Calculated properties

formula; symmetry; theory; result
PuGe3; Pm-3m, cubic; r2SCAN meta-GGA; "Pu 6d projected DOS at the Fermi level (states/eV per Pu atom) 0.23; Pu 5f projected DOS at the Fermi level (states/eV per Pu atom) 1.91; Ge 4s projected DOS at the Fermi level (states/eV per Ge atom) 0.051; Ge 4p projected DOS at the Fermi level (states/eV per Ge atom) 0.27"
Zn3La4Si; P4/mmm, tetragonal; r2SCAN meta-GGA; "La 5d projected DOS at the Fermi level (states/eV per La atom) 1.23; La 4f projected DOS at the Fermi level (states/eV per La atom) 0.15; Zn 3d projected DOS at the Fermi level (states/eV per Zn atom) 0.016; Si 3p projected DOS at the Fermi level (states/eV per Si atom) 0.53"
CoMgY3; P-1, triclinic; r2SCAN meta-GGA; "Y 4d projected DOS at the Fermi level (states/eV per Y atom) 0.99; Co 3d projected DOS at the Fermi level (states/eV per Co atom) 0.49"
MnNiPdPt; Pmmm; r2SCAN meta-GGA; "Mn 3d projected DOS at the Fermi level (states/eV per Mn atom) 0.27; Ni 3d projected DOS at the Fermi level (states/eV per Ni atom) 0.80; Pd 4d projected DOS at the Fermi level (states/eV per Pd atom) 0.30; Pt 5d projected DOS at the Fermi level (states/eV per Pt atom) 0.39"